First-principles data

Crystal, Space group, Method, Result
AgK5O2Cl2, Cmmm, HSE06, computed minimum direct energy gap 3.42 eV; computed fundamental gap including spin–orbit effects 3.30 eV
BeLa2GeO6, Fm-3m, HSE06, computed minimum direct energy gap 5.03 eV; computed fundamental gap including spin–orbit effects 5.02 eV; calculated density 7.16 g/cm^3; decomposition energy ΔEd (compound minus competing phases) 181 meV/atom
Cs8I3Br5, R-3m, HSE06, computed minimum direct energy gap 5.06 eV; computed fundamental gap including spin–orbit effects 4.76 eV; computed lowest direct bandgap including spin-orbit interaction 4.76 eV
rubidium protactinium sulfide RbPaS3, R-3, HSEsol, computed minimum direct energy gap 2.92 eV; computed fundamental gap including spin–orbit effects 2.74 eV; calculated density 4.40 g/cm^3; decomposition energy ΔEd (compound minus competing phases) -58 meV/atom